Calculated properties

Ca8Ag2Bi (space group #12) was studied in r2SCAN, where its ε″ (interband, 0.5 eV) equals 62, its ε″ (interband, 0.75 eV) equals 44, its ε″ (interband, 1 eV) equals 30, its ε″ (interband, 1.25 eV) equals 23, its ε″ (interband, 1.5 eV) equals 16 and its ε″ (interband, 2 eV) equals 8.2.

Within r2SCAN, Y2Ag3Al5 (space group Ibam) is found to have an ε″ (interband, 3 eV) of 15 and an ε″ (interband, 5 eV) of 6.3.

Zr2Pd2Al (space group #127) was studied in r2SCAN, where its ε″ (interband, 0.5 eV) equals 59, its ε″ (interband, 0.75 eV) equals 33, its ε″ (interband, 1 eV) equals 38, its ε″ (interband, 1.25 eV) equals 38, its ε″ (interband, 1.5 eV) equals 27 and its ε″ (interband, 2 eV) equals 21.

Sc5NiAl4 (space group #123) was studied in r2SCAN, where its ε″ (interband, 3 eV) equals 15 and its ε″ (interband, 5 eV) equals 5.9.